First-principles data

With r²SCAN+rVV10 with HSE06 band edges, we obtain for a Mg-on-Ga substitution in Ga₂CuAsTe₂ [I-4m2] (at the allowed chemical potentials that minimize its formation energy) a defect formation energy ΔHD,q (q = 0, EF = EV) of 0.79 eV and a defect formation energy ΔHD,q (q = -1, EF = EV) of 0.82 eV.

Calculations on a Sn-on-In substitution in ordered In₀.₅Ga₁.₅O₃ [P-1] (at the allowed chemical potentials that minimize its formation energy) with r²SCAN with HSE06 band edges (remark: further charges may be stable) yield a defect formation energy ΔHD,q (q = +1, EF = EV) of -3.16 eV and a defect formation energy ΔHD,q (q = 0, EF = EV) of 0.57 eV.

With r²SCAN+rVV10 with HSE06 band edges, we obtain for a Se-site vacancy in Ba₂TeSe₂ [I4/mmm] (at the allowed chemical potentials that minimize its formation energy) (remark: further charges may be stable) a defect formation energy ΔHD,q (q = +2, EF = EV) of 0.83 eV, a defect formation energy ΔHD,q (q = +1, EF = EV) of 1.03 eV and a defect formation energy ΔHD,q (q = 0, EF = EV) of 1.15 eV.

With r²SCAN with HSE06 band edges, we obtain for a N-on-O substitution in ordered Ba₀.₅Ca₀.₅CO₃ [P2₁/m] (4f position, fractional coordinates 0.35, 0.54, 0.11, optimal growth conditions for forming this defect) a defect formation energy ΔHD,q (q = +1, EF = EV) of 1.75 eV, a defect formation energy ΔHD,q (q = 0, EF = EV) of 2.61 eV and a defect formation energy ΔHD,q (q = -1, EF = EV) of 5.32 eV.

With r²SCAN with HSE06 band edges, we obtain for In on Cd's site in CdBeSe2 [Pna21] (in the growth that favours it most) a defect formation energy ΔHD,q (q = +1, EF = EV) of -1.21 eV and a defect formation energy ΔHD,q (q = -1, EF = EV) of 3.57 eV.

Calculations on a Te-on-In antisite defect in InAgTe₂ [I-42d] (at the allowed chemical potentials that minimize its formation energy) with r²SCAN+rVV10 with HSE06 band edges yield a defect formation energy ΔHD,q (q = +1, EF = EV) of 1.06 eV, a defect formation energy ΔHD,q (q = 0, EF = EV) of 1.42 eV and a defect formation energy ΔHD,q (q = -1, EF = EV) of 2.06 eV.

Calculations on P on Si's site in Fe3Al2Si3 [P-1] (site 2i at 0.18 0.98 0.89, in the growth that favours it most) with r²SCAN with HSE06 band edges yield a defect formation energy ΔHD,q (q = +1, EF = EV) of 0.68 eV and a defect formation energy ΔHD,q (q = 0, EF = EV) of 1.16 eV.

Calculations on F on O's site in Sr4Nb2O9 [P63/m] (site 6h at 0.45 0.04 0.25, in the growth that favours it most) with r²SCAN with HSE06 band edges yield a defect formation energy ΔHD,q (q = +1, EF = EV) of -2.98 eV, a defect formation energy ΔHD,q (q = 0, EF = EV) of 1.22 eV and a defect formation energy ΔHD,q (q = -1, EF = EV) of 5.83 eV.

Calculations on a Pr-on-Na antisite defect in PrNaTe₂ [Fd-3m] (at the allowed chemical potentials that minimize its formation energy) with r²SCAN+rVV10 with HSE06 band edges (remark: further charges may be stable) yield a defect formation energy ΔHD,q (q = +2, EF = EV) of -2.66 eV and a defect formation energy ΔHD,q (q = +1, EF = EV) of -1.17 eV.

Calculations on a Hf-site vacancy in 1T-HfSe₂ [P-3m1] (at the allowed chemical potentials that minimize its formation energy) with r²SCAN+rVV10 with HSE06 band edges yield a defect formation energy ΔHD,q (q = +2, EF = EV) of 2.37 eV, a defect formation energy ΔHD,q (q = +1, EF = EV) of 2.62 eV, a defect formation energy ΔHD,q (q = 0, EF = EV) of 2.56 eV, a defect formation energy ΔHD,q (q = -1, EF = EV) of 3.21 eV and a defect formation energy ΔHD,q (q = -2, EF = EV) of 3.62 eV.

Calculations on an Al-site vacancy in AlZnSbTe [R3m] (at the allowed chemical potentials that minimize its formation energy) with r²SCAN+rVV10 with HSE06 band edges (remark: further charges may be stable) yield a defect formation energy ΔHD,q (q = +1, EF = EV) of 2.28 eV, a defect formation energy ΔHD,q (q = 0, EF = EV) of 3.10 eV, a defect formation energy ΔHD,q (q = -1, EF = EV) of 3.33 eV, a defect formation energy ΔHD,q (q = -2, EF = EV) of 3.87 eV and a defect formation energy ΔHD,q (q = -3, EF = EV) of 5.17 eV.

With r²SCAN with HSE06 band edges, we obtain for a Cd-on-Ge substitution in zinc-blende Ge₀.₅Si₀.₅ (at the allowed chemical potentials that minimize its formation energy) a defect formation energy ΔHD,q (q = 0, EF = EV) of 2.42 eV, a defect formation energy ΔHD,q (q = -1, EF = EV) of 2.79 eV and a defect formation energy ΔHD,q (q = -2, EF = EV) of 3.63 eV.